Computed values

According to MACE-MPA-0+D3(BJ) (machine-learned potential), Y2ZrO5 [C2/c] has a unit cell volume of 464.3 Å³ and a number of formula units Z of 4.
At the PET-MAD-S 1.6 (machine-learned potential) level, CrB-type ZrSi shows a unit cell volume of 141.5 Å³ and a number of formula units Z of 4.
At the HSE03 level, Ga4Ru4CaSr7 [R3m, rhombohedral] shows a unit cell volume (hexagonal axes, 48 atoms) of 1562 Å³.
At the r2SCAN+rVV10 level, Dy2PrK3S6 [C2/m, monoclinic] shows a unit cell volume (Z = 2) of 629.5 Å³.